First-principles data

Ga₄PSb₃ in Cm
functional: MACE-MPA-0 (machine-learned potential)
cell volume V (16 atoms): 437.3 Å³
volume per atom: 27.33 Å³